Computed values

LiH$_2$SeI (Pmma, orthorhombic)
functional: r2SCAN+rVV10
distance to the convex hull: 22 meV/atom
crystal binding energy relative to isolated atoms: 2.62 eV atom⁻¹
mass per unit volume: 3.44 g/cm³
ΔE$_f$ with SOC: -0.525 eV atom⁻¹

ordered Sr$_2$CuW$_{0.5}$Mo$_{0.5}$O$_6$ (P4/m, tetragonal)
functional: r2SCAN+U
distance to the convex hull: 25 meV/atom
mass per unit volume: 6.36 g/cm³

K$_3$BiHg$_2$O$_6$ (C2/m, monoclinic)
functional: r2SCAN
distance to the convex hull: 0.0 meV/atom
crystal binding energy relative to isolated atoms: 3.02 eV atom⁻¹
mass per unit volume: 6.88 g/cm³
ΔE$_f$ with SOC: -1.084 eV atom⁻¹

AuPuBr$_6$ (C2/m, monoclinic)
functional: r2SCAN+rVV10
distance to the convex hull: 55 meV/atom
crystal binding energy relative to isolated atoms: 3.05 eV atom⁻¹
mass per unit volume: 6.09 g/cm³
ΔE$_f$ with SOC: -1.002 eV atom⁻¹

ordered Sr$_{0.5}$Ca$_{0.5}$Se$_{0.5}$S$_{0.5}$ (R3m, rhombohedral)
functional: r2SCAN+rVV10
distance to the convex hull: 30 meV/atom
crystal binding energy relative to isolated atoms: 4.89 eV atom⁻¹
mass per unit volume: 3.74 g/cm³

KPbVO$_4$ (Pnma, orthorhombic)
functional: r2SCAN
distance to the convex hull: 0.0 meV/atom
crystal binding energy relative to isolated atoms: 5.05 eV atom⁻¹
mass per unit volume: 5.32 g/cm³
ΔE$_f$ with SOC: -2.185 eV atom⁻¹

Cs2CrPu3O12 (R-3m)
functional: r2SCAN
distance to the convex hull: 134 meV/atom
crystal binding energy relative to isolated atoms: 5.21 eV atom⁻¹
mass per unit volume: 6.75 g/cm³
ΔE$_f$ with SOC: -2.589 eV atom⁻¹

potassium tetrafluoroferrate(III) (Cmcm, orthorhombic)
functional: r2SCAN+U
distance to the convex hull: 0.0 meV/atom
mass per unit volume: 3.10 g/cm³

ordered Cd$_{0.5}$Zn$_{0.5}$O (Cm, monoclinic)
functional: r2SCAN
distance to the convex hull: 85 meV/atom
crystal binding energy relative to isolated atoms: 3.42 eV atom⁻¹
mass per unit volume: 6.70 g/cm³

K$_6$O(PO$_4$)Cl (F$\bar{4}$3m, cubic)
functional: r2SCAN
distance to the convex hull: 66 meV/atom
crystal binding energy relative to isolated atoms: 3.87 eV atom⁻¹
mass per unit volume: 2.19 g/cm³

RaSr$_4$Se$_5$ (C2/m, monoclinic)
functional: r2SCAN+rVV10
distance to the convex hull: 22 meV/atom
crystal binding energy relative to isolated atoms: 4.63 eV atom⁻¹
mass per unit volume: 5.01 g/cm³
ΔE$_f$ with SOC: -2.338 eV atom⁻¹

InPuCl5 (P1)
functional: r2SCAN+U
distance to the convex hull: 91 meV/atom
mass per unit volume: 4.33 g/cm³